beta-NiO(OH) in C2/m | r²SCAN | ρ 4.59 g/cc | formation energy with respect to competing phases 12 meV/atom | cohesive energy 4.22 eV atom⁻¹; vs measured: NiO(OH) (β): density = 4.6 g/cm³
La3GdO6 in P-3m1, #164 | r²SCAN | ρ 7.00 g/cc | formation energy with respect to competing phases 19 meV/atom | cohesive energy 6.96 eV atom⁻¹
LiCa3N in R3m, #160 | GGA-PBEsol | ρ 1.76 g/cc | total density of states (TDOS) at E_F 0.56 per eV per atom
Ba2ZnIrO6 in Fm-3m | r²SCAN | ρ 7.86 g/cc | formation energy with respect to competing phases -23 meV/atom | cohesive energy 4.98 eV atom⁻¹
BaAgBi in P63/mmc, #194 | GGA-PBE | ρ 7.37 g/cc | formation energy with respect to competing phases -83 meV/atom | cohesive energy 3.00 eV atom⁻¹ | total density of states (TDOS) at E_F 0.021 per eV per atom
BaZn(SeO3)2 in P21/m, #11 | GGA-PBE | ρ 4.03 g/cc | formation energy with respect to competing phases 56 meV/atom | cohesive energy 4.14 eV atom⁻¹
B1 strontium monoselenide | r²SCAN | ρ 4.48 g/cc | formation energy with respect to competing phases -511 meV/atom | cohesive energy 4.54 eV atom⁻¹; vs measured: density = 4.53 g/cm³ (rock-salt, calculated density), cohesive energy = 776 kJ/mol (heats of formation)
AgMnO3 in R-3, #148 | r2SCAN+U | ρ 6.25 g/cc | formation energy with respect to competing phases 57 meV/atom | total density of states (TDOS) at E_F 0.46 per eV per atom
GaIBr4Cl4 in P1 | rev-vdW-DF2 | ρ 3.35 g/cc
CsAgHgSe2 in Cmme, #67 | r²SCAN | ρ 6.70 g/cc | formation energy with respect to competing phases 30 meV/atom | cohesive energy 2.45 eV atom⁻¹
Mg2PtO4 in Imma | r2SCAN+rVV10 | ρ 6.65 g/cc | cohesive energy 5.06 eV atom⁻¹
Co4Be3Si in Im-3m, #229 | r²SCAN | ρ 6.74 g/cc | cohesive energy 4.73 eV atom⁻¹ | total density of states (TDOS) at E_F 0.32 per eV per atom
Tl2HgSnSe4 in I-42m, #121 | r2SCAN+rVV10 | ρ 7.76 g/cc | formation energy with respect to competing phases -14 meV/atom | cohesive energy 2.90 eV atom⁻¹; vs measured: density = 7.7871 g/cm³ (tetragonal, X-ray density)
gallium sesquitelluride in Imm2, #44 | r2SCAN+rVV10 | ρ 5.51 g/cc | formation energy with respect to competing phases 11 meV/atom | cohesive energy 3.06 eV atom⁻¹; vs measured: Ga2Te3 (F-43m): cohesive energy = 3.04 eV per atom (heats of formation); Ga2Te3 (α, F-43m): density = 5.57 g/cm³ (300 K)
PtSn2 in Pnnm, #58 | r²SCAN | ρ 10.16 g/cc | cohesive energy 4.48 eV atom⁻¹ | total density of states (TDOS) at E_F 0.49 per eV per atom
Ho2CoPa4O14 in P42/mnm, #136 | r2SCAN+U | ρ 8.24 g/cc | formation energy with respect to competing phases 114 meV/atom